Computed values

* Fe2P-type Pd$_{2}$Ge: r2SCAN energy above hull 0.0 meV/atom, cohesive energy 4.55 eV/atom, states at Fermi level 0.21 per eV per atom, unenhanced Sommerfeld coefficient 1.50 mJ/(mol K²), density 10.5 g/cm³; vs experimental value: density = 10.69 g/cm³ (Fe2P type, X-ray density)
* magnesium palladium indium silicide Mg$_{2}$Pd$_{5}$InSi$_{2}$ in P4/mbm, #127: r2SCAN energy above hull 60 meV/atom, cohesive energy 4.18 eV/atom, states at Fermi level 0.32 per eV per atom, unenhanced Sommerfeld coefficient 7.5 mJ/(mol K²), density 7.68 g/cm³